Simulation summary

Formula	Space group	Method	Mean Ti Bader volume [Å3]	Mean V Bader volume [Å3]	Mean Ru Bader volume [Å3]
Ti2VRu	P4/mmm	r2SCAN	10.8	17.4	21.8